Calculated properties

When a neutral niobium vacancy defect (VNb) in Nb2Pt3 [Immm, No. 71] (μ_Nb at the Nb-rich limit) is calculated with DFT (r2SCAN), the formation enthalpy is 2.78 eV.

We ran r²SCAN+rVV10 on Cs2PbCl6(100) [Fm-3m] on CaSb2O6(10-12) [P-31m] and found that its ideal work of separation (W_sep) is 0.299 J m-2, its minimum atom–atom distance between film and substrate is 2.55 Å and its potential step due to the interface dipole is -1.21 eV.

We ran r²SCAN+rVV10 on C12H12BiBr3N2 [P-1, No. 2] and found that its avg. Bader charge (N) is -1.37 e, its avg. Bader charge (H) is 0.07 e, its avg. Bader charge (C) is 0.17 e, its avg. Bader charge (Bi) is 1.60 e and its avg. Bader charge (Br) is -0.59 e.

When K2MgCoF6 [P4/mmm, No. 123] is calculated with r²SCAN+U, the electron effective mass mn* (density of states) is 35 m_0, the effective density of states in the conduction band at 300 K is 5.2e+21 cm^-3, the separation between the lowest conduction band and the next one of the same spin is 0.99 eV, the valence-band hole effective mass is 19 m_0, the density of states effective mass of holes is 16 m_0 and the VB effective density of states at 300 K is 1.6e+21 cm^-3.